DFT results

When the (001) surface of SrICl (Pnma) is calculated with r2SCAN+rVV10, the surface energy is 0.15 J/m².
When the (001) surface of Ag8Cu (P-1) (6.1 Å film) is calculated with GGA-PBEsol, the surface energy is 1.23 J/m².
We ran r2SCAN+rVV10 on a (112) slab of Ba2Mn2BeAs2Te2 (#115) and found that its surface energy is 0.75 J/m².
When a (01-1) slab of CuCr2O6 (#2) (top layer O, then Cr) is calculated with r²SCAN, the surface energy is 0.35 J/m².
We ran r²SCAN on the (010) surface of Sc3IrO (Cmcm) and found that its surface energy is 1.27 J/m².
When the (001) surface of Hf2CuGe4 (Cmcm) (ending in Hf2CuGe4 over Hf2CuGe4) is calculated with r²SCAN, the surface energy is 1.54 J/m².
When a (11-20) slab of WMoCrC3 (#156) (thickness t = 8.5 Å) is calculated with r2SCAN+rVV10, the surface energy is 3.98 J/m².
When a (10-14) slab of lithium indate (#166) is calculated with r²SCAN, the surface energy is 0.83 J/m².
When the (31-2) surface of Fe8Co2Si (C2/m) is calculated with r²SCAN, the surface energy is 2.49 J/m².
We ran r²SCAN on a (100) slab of SrMgO2 (#62) (top layer Mg (out of SrMg), then half a plane of O, Sr (out of SrMg), O, O, SrMg, 2 O, SrMg and O) and found that its surface energy is 1.19 J/m².
When the (01-12) surface of Ti5Al2CN2 (R3m) is calculated with r²SCAN, the surface energy is 1.90 J/m².
When a (010) slab of OsSi2P4 (#9) is calculated with r²SCAN, the surface energy is 1.70 J/m².